Simulation summary

| crystal | space group | system | theory | remark | result |
|---|---|---|---|---|---|
| LaScNiP₂ | P6₃mc | - | r2SCAN | - | principal component of the electric field gradient at the lanthanum site -2.70 ×10²¹ V/m²; lanthanum electric field gradient (EFG) asymmetry parameter 0.00; absolute value of the nuclear quadrupole coupling constant of lanthanum 13.4 MHz; highest La NQR frequency 2.88 MHz; principal component of the electric field gradient at the scandium site 0.70 ×10²¹ V/m²; scandium electric field gradient (EFG) asymmetry parameter 0.00 |
| amorphous O₀.₆₃₆₄La₀.₁₈₁₈Si₀.₁₈₁₈ | - | Zn-on-La substitution (ZnLa), averaged over sites | HSE06 | this method missed its lab check; a learned potential made the glass; only 2 of 6 sites gave a value | 0 → -1 charge transition level above the valence band top, atoms fixed in the relaxed structure of charge state 0 3.10 eV; energy separation from the vertical 0 → -1 level up to the conduction band edge 2.81 eV; -1 → 0 charge transition level above the valence band top, atoms fixed in the relaxed structure of charge state -1 -0.04 eV; energy separation from the vertical -1 → 0 level up to the conduction band edge 5.96 eV |
| K₂PuZrTe₄ | P2/m | - | r²SCAN+rVV10 | - | avg. Bader vol. (K) 22.1 Å3; avg. Bader vol. (Pu) 23.2 Å3; avg. Bader vol. (Zr) 16.7 Å3; avg. Bader vol. (Te) 46.6 Å3 |
| Cs₂NaFeBr₆ | Fm3̄m | - | PBEsol | not the ground state; without LO-TO splitting | highest optical phonon frequency at Γ 178 1/cm |
| RbIn2As2 | C2/m | (20-1) surface | r²SCAN+rVV10 | - | surface energy σ 0.41 J m⁻² |
| VO(AsO₄) | Pnma | hole transport | HSE06 + spin-orbit coupling | - | thermopower S with 1e+18 carriers/cm³ at 900 K 812 uV/K; thermopower S with 1e+19 carriers/cm³ at 900 K 613 uV/K; thermopower S with 1e+20 carriers/cm³ at 900 K 415 uV/K; thermopower S with 1e+21 carriers/cm³ at 900 K 216 uV/K |
| Ba₂SrTe₃ | Immm | - | r2SCAN | - | calculated minimum direct band gap 2.42 eV |
| Pb₂ZrTiO₆ | P4mm | - | PBE0 | without LO-TO splitting | highest optical phonon frequency at Γ 788 1/cm |
| Si | Fd3̄m | V_Si-mediated Se_Si diffusion, diamond-cubic, charge state 0, unpaired electrons: 2 | HSE06 | If the spin changes on the way, to 0 unpaired electrons, the barrier in r2SCAN could be as low as 2.00 eV; If the spin changes on the way, to 0 unpaired electrons, the barrier in HSE06 could be as low as 2.01 eV | migration barrier in all three dimensions 2.23 eV; maximum E_saddle among steps that move the dopant 1.24 eV |
| Cs2RuF8 | C2/m | - | r2SCAN | - | convex hull distance ΔE_hull 47 meV per atom; E_coh 3.60 eV/atom; density 3.56 g/cm³ |
| Cs₂GeCl₅I | I4mm | - | BEEF-vdW | - | cell volume per atom 36.0 Å3/atom |
| TaN(112̄0) [P6̄2m] on top of MgCN₂(112̄0) [R3̄m] | - | - | r²SCAN+rVV10 | - | shortest nearest-neighbor distance across the interface 2.14 angstrom |
| NbO₂ | P2₁/c | temp. 300 K | r2SCAN | - | 100 × F_cubic/F_harmonic at classical thermal displacements 16; percent of heat-carrying phonon scattering due to four-phonon processes 3; percentage contribution of tunneling to thermal conductivity 5 |
| BaAgAu₄In₂ | R3̄m | - | r2SCAN | - | real relative permittivity (n² − k²) at 633 nm -9.7; Im(ε) at 633 nm 25 |
| SrO₃ | Aea2 | temp. 300 K | r2SCAN | - | κL ∥ c (within one 100 nm grain) 1.8 W/m·K |
| Rb₆MgF₈ | Fm3̄m | - | r2SCAN | - | ΔEf -3.06 eV/atom |